{"compound": "monoclinic Sn₅TiO₁₂", "space_group": "P2/c", "method": "r2SCAN+rVV10", "unit-cell volume (36 atoms) [Å³]": 414.4}
{"compound": "tetragonal FeHf₂H₂", "space_group": "I4/mmm", "method": "r²SCAN", "unit-cell volume (10 atoms) [Å³]": 116.5}
{"compound": "monoclinic Bi₂Au₂AgK₃", "space_group": "Pm", "method": "r2SCAN+rVV10", "unit-cell volume [Å³]": 265.8, "number of formula units Z": 1}
{"compound": "tetragonal PtMo₂Ti₃", "space_group": "P4/mmm", "method": "EAM (force field)", "unit-cell volume (Z = 1) [Å³]": 98.49}
{"compound": "orthorhombic Bi₂PdMg", "space_group": "Amm2", "method": "r2SCAN+rVV10", "unit-cell volume [Å³]": 185.4, "number of formula units Z": 2}
{"compound": "ferberite (ferrous tungstate)", "method": "r2SCAN+U", "unit-cell volume (12 atoms) [Å³]": 135.2, "volume per atom [Å³]": 11.27}
{"compound": "tetragonal AuTiZr", "space_group": "I4mm", "method": "r²SCAN", "unit-cell volume (Z = 2) [Å³]": 114.1}
{"compound": "orthorhombic ordered Na₀.₅Li₀.₅O₄Cl", "space_group": "Amm2", "method": "PET-OMat-S (machine-learned potential)", "unit-cell volume [Å³]": 328.9, "number of atoms in the cell": 24}
{"compound": "trigonal Ga₃Hg₃TeSe₂I₃", "space_group": "P31m", "method": "PBEsol+D4", "unit-cell volume (12 atoms) [Å³]": 348.8}
{"compound": "orthorhombic ordered LiBa₀.₅Ca₀.₅I₃", "space_group": "Amm2", "method": "r²SCAN", "unit-cell volume [Å³]": 697.0, "number of atoms in the cell": 20, "volume per atom [Å³]": 34.85}
{"compound": "monoclinic Nb₂CuTl₃Se₁₂", "space_group": "P2₁/c", "method": "RPBE", "remark": "it relaxed far from the starting structure", "unit-cell volume [Å³]": 2836, "number of formula units Z": 4}
{"compound": "orthorhombic CuNi₂Ca₂", "space_group": "Immm", "method": "r²SCAN", "unit-cell volume [Å³]": 182.1, "number of atoms in the cell": 10}
{"compound": "monoclinic GeTi₂O₆", "space_group": "C2", "method": "GGA-PBE", "unit-cell volume [Å³]": 327.7, "number of formula units Z": 2}
{"compound": "rhombohedral diarsenic triselenide (As₂Se₃)", "space_group": "R3̄m", "method": "r2SCAN+rVV10", "unit-cell volume (hexagonal axes, Z = 3) [Å³]": 346.4}
{"compound": "Li2BaSnO4", "space_group": "I-42m", "method": "SCAN+rVV10", "unit-cell volume [Å³]": 220.9, "number of formula units Z": 2}
{"compound": "orthorhombic InAu₄Ca", "space_group": "Cmcm", "method": "r²SCAN", "unit-cell volume [Å³]": 501.6, "number of atoms in the cell": 24, "volume per atom [Å³]": 20.90}